Simulation summary

crystal & space group & theory & result \\
\hline
tetragonal ZnGa$_2$HfN$_4$ & I-42m & r2SCAN & volume of the unit cell (16 atoms) 197.8 Å³ \\
tetragonal Zr$_2$Ag$_3$ & I4/mmm & HISS & unit cell volume 195.2 Å³; number of formula units Z 2 \\